## tetragonal Fe5Ir2Ga (P4/mmm)
r2SCAN results
density: 11.62 g/cm³
energy above competing phases: 89 meV/atom
cohesive energy: 5.18 eV/atom
states at Fermi level: 0.66 per eV per atom

## tetragonal CaMgSb2 (I4/mmm)
SG4 results
bulk modulus: 42 GPa

## RbLiRhF6 (P312), (11-20) surface, 10.5 Å film
HLE16 results
largest spin moment on one atom: 0.728 μB

## rhombohedral Ba3V(BO3)3 (R-3)
r²SCAN+U results
energy of formation: -2.99 eV/atom